DFT results

Ta4C3 (R3m); DFT (r2SCAN); phonon energy ħω below which 50% of the resistivity ρ(77 K) arises: 16 meV
Hf3C2N (P-3m1); PBEsol + spin-orbit coupling; phonon energy ħω below which 50% of the resistivity ρ(77 K) arises: 18 meV
Ir2Si (Pnma); DFT (r2SCAN); phonon energy ħω below which 50% of the resistivity ρ(77 K) arises: 13 meV
RhIrAl2 (Fm-3m); PBEsol + spin-orbit coupling; phonon energy ħω below which 50% of the resistivity ρ(77 K) arises: 16 meV
YAl2Si2 (P-3m1); DFT (r2SCAN); phonon energy ħω below which 50% of the resistivity ρ(77 K) arises: 15 meV
BaLa2Te3 (P-3m1); DFT (r2SCAN); phonon energy ħω below which 50% of the resistivity ρ(77 K) arises: 8.8 meV
Nb3Ru4Cu (I4/mmm); DFT (r2SCAN); phonon energy ħω below which 50% of the resistivity ρ(77 K) arises: 17 meV
ScCoC2 (P4/nmm); DFT (r2SCAN); phonon energy ħω below which 50% of the resistivity ρ(77 K) arises: 24 meV
LiBaGe2 (Pnma); DFT (r2SCAN); phonon energy ħω below which 50% of the resistivity ρ(77 K) arises: 12 meV
SrAu5 (P6/mmm); PBEsol + spin-orbit coupling; phonon energy ħω below which 50% of the resistivity ρ(77 K) arises: 6.3 meV